When Si0.7Er0.3O1.85 on a GaN substrate is calculated with r²SCAN with hybrid band edges (remark: a learned potential made the glass; this method failed a lab check: barrier for electrons; 4f levels left out), the electron barrier is 3.38 eV.
When a sheet of GaTeSiAs [P3m1] (2 layers) is calculated with HSE06+D3 (remark: doubtful), the calculated smallest direct gap is 1.518 eV.